{"formula": "Ni3Rh2Te8", "sg": "C2/m", "xc": "DFT-r2SCAN", "number of 5p electrons per tellurium atom in filled states": 4.1, "band center ε_5p − EF of occupied Te states [eV]": -3.81}
{"formula": "LuB12", "sg": "Fm-3m", "case": "on the lattice of NpB12", "xc": "DFT-PBEsol", "remark": "doubtful", "electronic density of states near the Fermi level (within about 0.4 eV) [states/eV per atom]": 0.074}
{"formula": "YScSn2", "sg": "Pmc21", "xc": "DFT-r2SCAN", "elastic constant C11 [GPa]": 128, "elastic constant C12 [GPa]": 37.4, "elastic constant C13 [GPa]": 58.3, "elastic constant C22 [GPa]": 132, "elastic constant C23 [GPa]": 43.4, "elastic constant C33 [GPa]": 110}
{"formula": "TiVO4", "sg": "C2/m", "xc": "r2SCAN+U", "average vanadium spin moment with its induced spin polarisation included [μB]": 1}